Calculated properties

According to r2SCAN with HSE06 band edges, a Cd-on-Bi antisite in CdBiS2Br in C2/m, No. 12 has a zero phonon line (electron capture at charge 0) of 2.07 eV, a relaxation energy (electron capture at charge 0) of 0.78 eV, a mean phonon energy (electron capture at charge 0) of 24 meV, a lower bound on the Huang Rhys factor (electron capture at charge 0) of 32.2, a classical barrier to nonradiative capture (electron capture at charge 0) of 0.53 eV and an emission peak if radiative (electron capture at charge 0) of 1.29 eV.

According to r2SCAN with HSE06 band edges, O on the F site in LiSbF6 in R-3, No. 148 has a zero phonon line (hole capture at charge -1) of 5.09 eV, a relaxation energy (hole capture at charge -1) of 1.65 eV, a mean phonon energy (hole capture at charge -1) of 66 meV, a lower bound on the Huang Rhys factor (hole capture at charge -1) of 25.1, a classical barrier to nonradiative capture (hole capture at charge -1) of 1.79 eV and an emission peak if radiative (hole capture at charge -1) of 3.44 eV.

At the r2SCAN with HSE06 band edges level, a P-site vacancy in Mg2Si2As3P in C2, No. 5 (remark: further charges may be stable) shows a zero phonon line (electron capture at charge +1) of 0.98 eV, a relaxation energy (electron capture at charge +1) of 0.26 eV, a mean phonon energy (electron capture at charge +1) of 27 meV, a lower bound on the Huang Rhys factor (electron capture at charge +1) of 9.6, a classical barrier to nonradiative capture (electron capture at charge +1) of 0.50 eV and an emission peak if radiative (electron capture at charge +1) of 0.72 eV.

At the r2SCAN+rVV10 with HSE06 band edges level, F on the S site in P-phase MoCu2S4 shows a zero phonon line (hole capture at charge 0) of 0.98 eV, a relaxation energy (hole capture at charge 0) of 0.12 eV, a mean phonon energy (hole capture at charge 0) of 39 meV, a lower bound on the Huang Rhys factor (hole capture at charge 0) of 3.1, a classical barrier to nonradiative capture (hole capture at charge 0) of 1.55 eV and an emission peak if radiative (hole capture at charge 0) of 0.86 eV.

According to r2SCAN with HSE06 band edges, Zr on In's site in ZnIn2SnP4 in I-42m (remark: further charges may be stable) has a zero phonon line (hole capture at charge 0) of 1.12 eV, a relaxation energy (hole capture at charge 0) of 0.11 eV, an emission peak if radiative (hole capture at charge 0) of 1.02 eV and an emission width at 300 K (hole capture at charge 0) of 0.17 eV.

At the r2SCAN with HSE06 band edges level, an Y-on-Sn antisite in SnYF7 in P21/c, No. 14 (remark: further charges may be stable) shows a zero phonon line (electron capture at charge 0) of 4.67 eV, a relaxation energy (electron capture at charge 0) of 2.73 eV, a mean phonon energy (electron capture at charge 0) of 51 meV, a lower bound on the Huang Rhys factor (electron capture at charge 0) of 53.5, a classical barrier to nonradiative capture (electron capture at charge 0) of 0.34 eV and an emission peak if radiative (electron capture at charge 0) of 1.94 eV.

According to r2SCAN with HSE06 band edges, an O-site vacancy in MgGeTeO6 in P-31c, No. 163 (remark: further charges may be stable) has a zero phonon line (electron capture at charge +1) of 2.48 eV, a relaxation energy (electron capture at charge +1) of 1.24 eV, a mean phonon energy (electron capture at charge +1) of 62 meV, a lower bound on the Huang Rhys factor (electron capture at charge +1) of 20.0, a classical barrier to nonradiative capture (electron capture at charge +1) of 0.31 eV and an emission peak if radiative (electron capture at charge +1) of 1.24 eV.

At the r2SCAN+rVV10 with HSE06 band edges level, Co on the W site in 2H-WSe2 shows a zero phonon line (hole capture at charge -1) of 0.76 eV, a relaxation energy (hole capture at charge -1) of 0.07 eV, an emission peak if radiative (hole capture at charge -1) of 0.69 eV and an emission width at 300 K (hole capture at charge -1) of 0.14 eV.

At the r2SCAN with HSE06 band edges level, a Ge-site vacancy in BeGeP2 in I-42d, No. 122 (remark: further charges may be stable) shows a zero phonon line (electron capture at charge +1) of 1.21 eV, a relaxation energy (electron capture at charge +1) of 0.42 eV, a mean phonon energy (electron capture at charge +1) of 29 meV, a lower bound on the Huang Rhys factor (electron capture at charge +1) of 14.6, a classical barrier to nonradiative capture (electron capture at charge +1) of 0.38 eV and an emission peak if radiative (electron capture at charge +1) of 0.79 eV.

At the r2SCAN with HSE06 band edges level, Y vacancy in YBO2Se in Cmc21 shows a zero phonon line (electron capture at charge -2) of 1.40 eV, a relaxation energy (electron capture at charge -2) of 0.66 eV, a mean phonon energy (electron capture at charge -2) of 35 meV, a lower bound on the Huang Rhys factor (electron capture at charge -2) of 19.1, a classical barrier to nonradiative capture (electron capture at charge -2) of 0.21 eV and an emission peak if radiative (electron capture at charge -2) of 0.74 eV.

According to r2SCAN with HSE06 band edges, interstitial H in orthorhombic RhLaO3 has a zero phonon line (hole capture at charge 0) of 1.76 eV, a relaxation energy (hole capture at charge 0) of 0.63 eV, an emission peak if radiative (hole capture at charge 0) of 1.13 eV and an emission width at 300 K (hole capture at charge 0) of 0.47 eV.

According to r2SCAN with HSE06 band edges, interstitial H in NbAlBa2O6 in Fm-3m, No. 225 (remark: further charges may be stable) has a zero phonon line (hole capture at charge 0) of 3.67 eV, a relaxation energy (hole capture at charge 0) of 0.91 eV, a mean phonon energy (hole capture at charge 0) of 78 meV, a lower bound on the Huang Rhys factor (hole capture at charge 0) of 11.6, a classical barrier to nonradiative capture (hole capture at charge 0) of 2.09 eV and an emission peak if radiative (hole capture at charge 0) of 2.76 eV.